## Mn3Ir/a-SiO2
r2SCAN with HSE06 band edges results
remark: a learned potential made the glass; doubtful
Schottky barrier height for holes: 4.631 eV

## Ti2VSi2 (P4/mbm, #127), on the lattice of Hf2VSi2
r2SCAN results
reflectance at 589 nm: 51.33 %
index of refraction at 589 nm: 3.381
k (589 nm): 2.932
index of refraction at 193 nm: 1.999
k (193 nm): 2.672

## CaYON (P4/mmm, #123)
r2SCAN shifted to the HSE06 gap results
refractive index in the long-wavelength limit: 2.35
electronic contribution to the dielectric constant: 5.54
index of refraction at 589 nm: 2.62
Δn (long-wavelength limit): 0.240
birefringence (λ = 589 nm): 0.438
direct absorption edge (α = 1 μm⁻¹): 1.76 eV

## SrMn2(PO4)2 (P-1, #2)
r2SCAN+U results
mean Bader atomic volume of strontium: 17.1 Å³
mean Bader atomic volume of manganese: 11.0 Å³
mean Bader atomic volume of phosphorus: 2.8 Å³
mean Bader atomic volume of oxygen: 15.6 Å³

## CsF2 (I4/mmm, #139)
r2SCAN shifted to the HSE06 gap results
direct absorption edge (α = 10 μm⁻¹): 4.74 eV
589 nm absorption coefficient due to k-conserving transitions: 0.00 per μm
limiting efficiency of a 0.5-micrometre-thick solar cell based on the direct absorption spectrum: 0.0 %

## VFeRhPt (Pmmm, #47), +1% uniaxial strain along [001], other dimensions held
r2SCAN results
remark: doubtful
lowest optical phonon frequency at Γ (imaginary shown as negative): 112.6 cm-1

## Ti3RhAl2N (Fd-3m, #227)
r2SCAN results
size of the N NMR quadrupolar coupling C_Q: 0.218 MHz
highest nuclear quadrupole resonance frequency of nitrogen: 0.164 MHz

## LiIn2AsSe2 (I-4m2)
r2SCAN+rVV10 results
formation energy per atom: -0.80 eV per atom

## CrNiP (Pnma, #62)
r2SCAN results
G-modulus: 98.1 GPa
Young's modulus E: 247 GPa
Poisson's ratio: 0.26
crystal density: 6.62 g/cm³
bulk modulus −V(∂P/∂V): 171 GPa
universal anisotropy index (5G_V/G_R + K_V/K_R − 6): 0.10

## Sr3Pt5In6 (Pmmn, #59)
r2SCAN results
plasma frequency ω_p: 3.70 eV
rms Fermi velocity ⟨v_F²⟩^(1/2): 4.84 ×10⁵ m/s
ρλ: 18.7 ×10⁻¹⁶ Ω m²
lowest Drude plasma frequency: 2.31 eV
maximum plasma frequency: 4.91 eV
ρλ product along the best axis: 11.0 ×10⁻¹⁶ Ω m²

## MgZr5In6 (C2/m, #12)
r2SCAN results
second-order elastic constant C44: 61.5 GPa
second-order elastic constant C55: 40.6 GPa
second-order elastic constant C66: 52.0 GPa
second-order elastic constant C15: -7.8 GPa
second-order elastic constant C25: -5.4 GPa
second-order elastic constant C35: 11.8 GPa

## Sn2TeS6 (P-31m, #162)
r2SCAN+rVV10 and r2SCAN results
Froehlich coupling parameter of the electron polaron: 1.21
electron polaron binding energy E_p: 39 meV
polaron mass for electrons: 0.71 mₑ
dimensionless Fröhlich hole–phonon coupling constant: 1.96
binding energy E_pol of a hole polaron: 65 meV
effective mass of the hole polaron: 2.2 mₑ

## BaCa2LaIr (P4/mmm, #123)
r2SCAN results
interband imaginary permittivity ε″ at 3 eV: 8.1
interband imaginary permittivity ε″ at 5 eV: 3.0

## Ba5Si8O21 (C2/c, #15)
r2SCAN + spin-orbit coupling results
valence-band spin-splitting energy: 0.00 meV
spin-splitting parameter α of the valence band: 0.00 eV Å
conduction-band spin splitting: 0.00 meV
spin-splitting strength α in the conduction band: 0.00 eV Å

## Mg(0001) on TiB(210)
r2SCAN+rVV10 results
work of separation W_sep: 2.08 J/m²
metal–substrate work of adhesion W_a (not exceeding 2σ_metal): 1.33 J/m²
contact angle (CA): 0 deg
equilibrium interface separation d_eq: 1.91 angstrom

## TiSi2-type TiGe2
linear response in PBEsol results
electron-phonon coupling strength: 0.27

## CuCrZrS4 (P2/m, #10)
r2SCAN results
minimum copper–sulfur bond distance d_min: 2.34 angstrom
minimum chromium–sulfur bond distance d_min: 2.43 angstrom
minimum zirconium–sulfur bond distance d_min: 2.53 angstrom

## PrInO3 (Pnma, #62), O self-interstitial (O_i)
r2SCAN with HSE06 band edges results
zero-phonon transition energy for hole capture by the q = -2 defect: 2.17 eV
Franck–Condon shift for hole capture at charge -2: 1.19 eV
⟨ħω⟩ (h⁺ capture, initial q = -2): 34 meV
S (Huang–Rhys, lower bound) for h⁺ capture at q = -2: 35.3
ΔE_b (classical, nonradiative hole capture, q = -2): 0.20 eV
peak emission energy E_em for hole capture at charge -2 (if radiative): 0.98 eV

## Nb2CoSi2 (Immm, #71)
PBEsol results
remark: without LO-TO splitting
highest phonon wavenumber at q = 0 (without LO–TO splitting): 490 cm-1

## Li2AuPS4 (I-4, #82)
r2SCAN + spin-orbit coupling results
valence-band spin-splitting energy: 29 meV
spin-splitting parameter α of the valence band: 0.32 eV Å
conduction-band spin splitting: 15 meV
spin-splitting strength α in the conduction band: 0.10 eV Å

## CaAu2Al (R-3m, #166)
r2SCAN results
CIE 1976 lightness: 84
a* coordinate in CIELAB color space: -3
CIE 1976 b* coordinate: 17
colour coordinate C* (CIELAB): 18

## Ruddlesden-Popper Sr2SnO4 (I4/mmm, #139), holes
r2SCAN + spin-orbit coupling results
maximum S²σ/τ at 300 K: 14 ×10¹⁰ W/(m K² s)
maximum S²σ/τ at 600 K: 23 ×10¹⁰ W/(m K² s)
maximum S²σ/τ at 900 K: 28 ×10¹⁰ W/(m K² s)

## Fr2MoAgCl6 (Fm-3m, #225)
PBEsol results
total magnetic moment per atom: 0.30 μ_B/atom

## Hf3Zr (Pmm2, #25)
r2SCAN results
bulk modulus B_0: 107 GPa